Calculated properties

Au12CrZn3 (P4/mmm)
functional: r2SCAN
net magnetization: 0.20 T
spin polarization of the density of states at the Fermi level: 4 %